DFT results

Calculations on a Cr(100) [Im-3m]/V8N(100) [P4_2/mnm] stack with r2SCAN+rVV10 yield a work per unit area to separate the interface into two free surfaces of 4.24 J m-2 and a shortest interfacial contact distance of 2.32 Å.
With r2SCAN+rVV10, we obtain for P4/nmm BaHCl(001) on P63mc CdS(11-20) a work per unit area to separate the interface into two free surfaces of 0.26 J m-2, a shortest interfacial contact distance of 2.70 Å and an interface dipole barrier of -0.40 eV.
Calculations on a CuBS2(101) [I-42d]/GeSe(100) [Pnma] stack with r2SCAN+rVV10 yield a work per unit area to separate the interface into two free surfaces of 0.72 J m-2, a shortest interfacial contact distance of 2.40 Å and an interface dipole barrier of 0.27 eV.
Calculations on a Fe3Si(110) [Fm-3m]/GaAs(110) [F-43m] stack with r2SCAN+rVV10 (remark: this method failed a lab check: work of separation) yield a work per unit area to separate the interface into two free surfaces of 2.19 J m-2.
Calculations on a NbTe4(100) [P4/mcc]/TiN(100) [Fm-3m] stack with r2SCAN+rVV10 yield a work per unit area to separate the interface into two free surfaces of 0.869 J m-2, a shortest interfacial contact distance of 2.85 Å and a junction contact potential of 1.99 eV.
With r2SCAN+rVV10, we obtain for I41/amd Sn(100) on Imma BaAg2(011) a work per unit area to separate the interface into two free surfaces of 1.19 J m-2, a shortest interfacial contact distance of 2.90 Å and a junction contact potential of 1.90 eV.
Calculations on Au(111) on TaN-terminated Ta2N(11−21) with r2SCAN+rVV10 yield a reversible work per unit area to separate the interface into two free surfaces of 3.08 J m-2, an angle of contact of 0 degrees and an equilibrium interface separation d_eq of 2.26 Å.
With r2SCAN+rVV10, we obtain for a SrF2(110) [Fm-3m]/HfZrO4(101) [P-1] [baddeleyite (-101)] stack a work per unit area to separate the interface into two free surfaces of 1.15 J m-2, a shortest interfacial contact distance of 2.10 Å and an interface dipole barrier of -2.15 eV.
With r2SCAN+rVV10, we obtain for Pm-3n V3Sb(110) on P21/c As2Se3(010) (remark: this method failed a lab check: work of separation) a work per unit area to separate the interface into two free surfaces of 4.28 J m-2.
Calculations on a La(0001) [P6_3/mmc]/ScCl3(0001) [R-3] stack with r2SCAN+rVV10 (remark: this method failed a lab check: work of separation) yield a work per unit area to separate the interface into two free surfaces of 0.829 J m-2.
Calculations on a GaN(100) [F-43m]/SiC(100) [F-43m] stack, fit 2 with r2SCAN+rVV10 yield a work per unit area to separate the interface into two free surfaces of 9.53 J m-2, a shortest interfacial contact distance of 1.83 Å and an interface dipole barrier of 0.661 eV.
With r2SCAN+rVV10, we obtain for an YP(100) [Fm-3m]/MnSe(100) [Fm-3m] stack (remark: this method failed a lab check: work of separation) a work per unit area to separate the interface into two free surfaces of 1.42 J m-2.
With r2SCAN+rVV10, we obtain for Fd-3m Lu2Ti2O7(100) on Ia-3 In2O3(100) a work per unit area to separate the interface into two free surfaces of 1.37 J m-2, a shortest interfacial contact distance of 2.05 Å and an interface dipole barrier of -0.309 eV.
With r2SCAN+rVV10, we obtain for a WN(10-10) [P-6m2]/PtGe2(101) [Pnnm] stack a work per unit area to separate the interface into two free surfaces of 1.21 J m-2, a shortest interfacial contact distance of 2.02 Å and a junction contact potential of 0.54 eV.
Calculations on a LaVO4(011) [P2_1/c]/MgGeO3(110) [C2/c] stack with r2SCAN+rVV10 yield a work per unit area to separate the interface into two free surfaces of 0.94 J m-2, a shortest interfacial contact distance of 2.00 Å and an interface dipole barrier of -0.29 eV.
With r2SCAN+rVV10, we obtain for Na(110) on HfSi(111) a reversible work per unit area to separate the interface into two free surfaces of 1.09 J m-2, an interfacial work of adhesion (bounded above by 2γ of the metal) of 0.53 J m-2, an angle of contact of 0 degrees and an equilibrium interface separation d_eq of 1.84 Å.
Calculations on P63/mmc Mg(10-10) on Immm Ti3B4(001) with r2SCAN+rVV10 yield a work per unit area to separate the interface into two free surfaces of 1.81 J m-2, a shortest interfacial contact distance of 2.70 Å and a junction contact potential of -0.19 eV.
With r2SCAN+rVV10, we obtain for Im-3m W(110) on I4/mcm Hf2Ge(211) a work per unit area to separate the interface into two free surfaces of 4.90 J m-2, a shortest interfacial contact distance of 2.51 Å and a junction contact potential of 0.58 eV.
With r2SCAN+rVV10, we obtain for CoAl(110) on ZrO2(101) (tetragonal zirconia structure) (remark: this method failed a lab check: a work of adhesion's change between two substrates) a reversible work per unit area to separate the interface into two free surfaces of 1.35 J m-2, an interfacial work of adhesion (bounded above by 2γ of the metal) of 1.35 J m-2 and an angle of contact of 120 degrees.
Calculations on Cu(001) on Co-terminated CoSi(111) with r2SCAN+rVV10 yield a reversible work per unit area to separate the interface into two free surfaces of 3.12 J m-2, an interfacial work of adhesion (bounded above by 2γ of the metal) of 3.12 J m-2, an angle of contact of 57 degrees and an equilibrium interface separation d_eq of 1.15 Å.
With r2SCAN+rVV10, we obtain for a NbAu2(10-10) [P6/mmm]/Cs2ZrCl6(111) [Fm-3m] stack (remark: this method failed a lab check: work of separation) a work per unit area to separate the interface into two free surfaces of 0.72 J m-2.
Calculations on P63/mmc BN(0001) on C2/c ZnSiO3(110) with r2SCAN+rVV10 yield a work per unit area to separate the interface into two free surfaces of 0.42 J m-2, a shortest interfacial contact distance of 1.56 Å and an interface dipole barrier of 0.09 eV.
Calculations on P-6m2 WN(10-10) on I41/amd TaBO4(110) with r2SCAN+rVV10 (remark: this method failed a lab check: work of separation) yield a work per unit area to separate the interface into two free surfaces of 0.39 J m-2.
With r2SCAN+rVV10, we obtain for a GeO2(101) [P4_2/mnm]/Be2C(111) [Fm-3m] stack a work per unit area to separate the interface into two free surfaces of 1.15 J m-2, a shortest interfacial contact distance of 1.58 Å and an interface dipole barrier of 2.41 eV.
With r2SCAN+rVV10, we obtain for a Se(10-10) [P3_121]/MgGeP2(110) [I-42d] stack a work per unit area to separate the interface into two free surfaces of 0.48 J m-2, a shortest interfacial contact distance of 2.22 Å and an interface dipole barrier of 0.13 eV.
With r2SCAN+rVV10, we obtain for a LiGa(111) [Fd-3m]/WS2(0001) [P6_3/mmc] stack (remark: this method failed a lab check: work of separation) a work per unit area to separate the interface into two free surfaces of 0.52 J m-2.
Calculations on R-3m Bi2Se3(0001) on P3121 Te(10-10) with r2SCAN+rVV10 yield a work per unit area to separate the interface into two free surfaces of 0.230 J m-2 and a shortest interfacial contact distance of 3.36 Å.
Calculations on a TiGe2(111) [Fddd]/HgCdTe2(100) [P-4m2] [zincblende (110)] stack with r2SCAN+rVV10 (remark: this method failed a lab check: work of separation) yield a work per unit area to separate the interface into two free surfaces of 0.61 J m-2.
With r2SCAN+rVV10, we obtain for a LuIr2(110) [Fd-3m]/TaN(10-10) [P-6m2] stack a work per unit area to separate the interface into two free surfaces of 2.80 J m-2, a shortest interfacial contact distance of 2.00 Å and a junction contact potential of -0.656 eV.
With r2SCAN+rVV10, we obtain for I4/mmm TiH2(101) on Pmn21 WTe2(001) a work per unit area to separate the interface into two free surfaces of 0.53 J m-2, a shortest interfacial contact distance of 2.60 Å and a junction contact potential of -0.47 eV.
With r2SCAN+rVV10, we obtain for a Cr2AlC(0001) [P6_3/mmc]/Sb(0001) [R-3m] stack a work per unit area to separate the interface into two free surfaces of 2.03 J m-2, a shortest interfacial contact distance of 2.56 Å and a junction contact potential of 0.43 eV.
Calculations on a TaN(10-10) [P-6m2]/ZnRh2O4(100) [Fd-3m] stack with r2SCAN+rVV10 (remark: this method failed a lab check: work of separation) yield a work per unit area to separate the interface into two free surfaces of 2.36 J m-2.